Calculated properties

formula, space group, case, theory, result
FeMn4, I4/m, external pressure of 8 GPa, PBEsol+DMFT, Sommerfeld coefficient 32.255 mJ/(mol K²)
Tl4CdI6, P4/mnc, -, r2SCAN+rVV10, lattice vibrational entropy at 50 K 199 J/(mol K); lattice vibrational entropy at 100 K 364 J/(mol K); lattice vibrational entropy at 200 K 548 J/(mol K); lattice vibrational entropy at 298 K 656 J/(mol K); lattice vibrational entropy at 600 K 847 J/(mol K); lattice vibrational entropy at 1000 K 987 J/(mol K)